Computed values

ZnCuZrSc (space group F4̄3m)
functional: r²SCAN
volume of the unit cell: 284.8 Å³
number of formula units Z: 4
volume per atom: 17.80 Å³

Al₆Ag₂NiIr (space group Amm2)
functional: PBEsol
volume of the unit cell: 292.4 Å³
number of atoms in the cell: 20